1. Nb3S4(10-10) [P6_3/m]/Si2N2O(110) [Cmc2_1] interface: r2SCAN+rVV10 (remark: this method failed a lab check: work of separation) work of separation 1.47 J/m²
2. Pnnm Pd2B(101) on Cm ScAl3N4(010) [wurtzite (11-20)]: r2SCAN+rVV10 (remark: this method failed a lab check: work of separation) work of separation 1.85 J/m²
3. P4/mmm TiAl(110) on I-4 Cu2ZnSnSe4(100): r2SCAN+rVV10 (remark: this method failed a lab check: work of separation) work of separation 2.13 J/m²
4. F-43m InAs(110) on P4/nmm BaHfN2(001): r2SCAN+rVV10 work of separation 0.42 J/m², shortest distance across 3.30 Å, interface dipole 1.83 eV
5. Ti3InN(110) [Pm-3m]/TiO2(101) [I4_1/amd] interface: r2SCAN+rVV10 (remark: this method failed a lab check: work of separation) work of separation 2.91 J/m²
6. CuAu(101)/CoSi2(111): r2SCAN+rVV10 work of separation 2.82 J/m², work of adhesion (at most twice the metal's surface energy) 2.81 J/m², spacing 1.91 Å
7. ScSi(111) [Cmcm]/Co(111) [Fm-3m] interface: r2SCAN+rVV10 work of separation 3.43 J/m², shortest distance across 2.24 Å, contact potential -1.07 eV
8. Mo2GaC(0001) [P6_3/mmc]/Si3Ge(112) [P-4m2] [diamond structure (110)] interface: r2SCAN+rVV10 (remark: this method failed a lab check: work of separation) work of separation 4.22 J/m²
9. CdS(110) [F-43m]/CaPtO3(110) [Cmcm] interface: r2SCAN+rVV10 work of separation 1.12 J/m², shortest distance across 2.13 Å, interface dipole -0.427 eV
10. Cu3Al(100) [Pmmn]/B6O(10-11) [R-3m] interface: r2SCAN+rVV10 (remark: this method failed a lab check: work of separation) work of separation 3.16 J/m²
11. Ba3P4(010) [Fdd2]/Sr2NBr(10-14) [R-3m] interface: r2SCAN+rVV10 work of separation 0.455 J/m², shortest distance across 2.79 Å, interface dipole 0.256 eV
12. TeO3(11-20) [R-3c]/CdS(110) [F-43m] interface: r2SCAN+rVV10 work of separation 1.34 J/m², shortest distance across 1.64 Å, interface dipole 1.29 eV
13. W5Si3(101) [I4/mcm]/CoPt(101) [P4/mmm] interface: r2SCAN+rVV10 work of separation 4.25 J/m², shortest distance across 2.38 Å, contact potential -0.29 eV
14. BaNb7O9(001) [P4/mmm]/Cu(111) [Fm-3m] interface: r2SCAN+rVV10 work of separation 1.34 J/m², shortest distance across 2.30 Å, contact potential -1.73 eV
15. TaSi2(10-10) [P6_422]/BaMgF4(010) [Cmc2_1] interface: r2SCAN+rVV10 (remark: this method failed a lab check: work of separation) work of separation 0.815 J/m²
16. C2/m Sc2Si2O7(110) on P-4m2 InGaAs2(100) [zincblende (110)]: r2SCAN+rVV10 work of separation 0.475 J/m², shortest distance across 2.25 Å, interface dipole -0.399 eV
17. W(110)/layered boron nitride-type BN(0001): r2SCAN+rVV10 (remark: this method failed its lab check) work of separation 1.20 J/m², work of adhesion (at most twice the metal's surface energy) 1.20 J/m², contact angle 134 degrees
18. P-4m2 HgCdTe2(001) [zincblende (100)] on Pm-3m Mg3NF3(100): r2SCAN+rVV10 work of separation 0.36 J/m², shortest distance across 2.40 Å, interface dipole 0.57 eV
19. Pb(001)/HfC(001): r2SCAN+rVV10 work of separation 0.93 J/m², work of adhesion (at most twice the metal's surface energy) 0.93 J/m², contact angle 6 degrees, spacing 2.76 Å
20. ZnSnP2(101) [I-42d]/InN(11-20) [P6_3mc] interface: r2SCAN+rVV10 work of separation 1.58 J/m², shortest distance across 1.75 Å, interface dipole 0.454 eV
21. Pm-3m CuAu3(111) on P63/mmc Pt2B(0001): r2SCAN+rVV10 work of separation 3.48 J/m², shortest distance across 2.77 Å, contact potential -0.42 eV
22. CaO2H2(0001) [P-3m1]/BaBiO3(20-1) [C2/m] interface: r2SCAN+rVV10 work of separation 0.67 J/m², shortest distance across 1.69 Å, interface dipole -0.96 eV
23. Na(100) [Im-3m]/SrPd2(100) [Fd-3m] interface: r2SCAN+rVV10 work of separation 1.27 J/m², shortest distance across 2.76 Å, contact potential -1.20 eV
24. GeO2(110) [P4_2/mnm]/AlNbO4(001) [C2/m] interface: r2SCAN+rVV10 work of separation 0.918 J/m², shortest distance across 1.85 Å, interface dipole 1.11 eV
25. P42/ncm AuI(001) on R-3m Bi2Se3(0001): r2SCAN+rVV10 work of separation 0.21 J/m², shortest distance across 3.52 Å
26. BP(110) [F-43m]/SiC(110) [F-43m] interface: r2SCAN+rVV10 work of separation 5.18 J/m², shortest distance across 1.67 Å, interface dipole 0.60 eV
27. Fd-3m HfW2(110) on Ia-3 Dy2O3(110): r2SCAN+rVV10 (remark: this method failed a lab check: work of separation) work of separation 2.45 J/m²
28. RbDyO2(0001) [R-3m]/AgCoO2(0001) [P6_3/mmc] interface: r2SCAN+rVV10 work of separation 1.60 J/m², shortest distance across 2.20 Å, interface dipole -5.62 eV
29. In(101) [I4/mmm]/Co2MnGa(100) [Fm-3m] interface: r2SCAN+rVV10 work of separation 2.78 J/m², shortest distance across 2.57 Å, contact potential -0.351 eV
30. NaF(100) [Fm-3m]/BeO(10-10) [P6_3mc] interface, coincidence cell 2: r2SCAN+rVV10 work of separation 0.729 J/m², shortest distance across 1.66 Å, interface dipole -2.15 eV
31. Ti5Al2C3(0001) [R-3m]/AlSb(110) [F-43m] interface: r2SCAN+rVV10 (remark: this method failed a lab check: work of separation) work of separation 2.59 J/m²
32. PdSi(101) [Pnma]/ZnS(110) [F-43m] interface, coincidence cell 2: r2SCAN+rVV10 (remark: this method failed a lab check: work of separation) work of separation 0.728 J/m²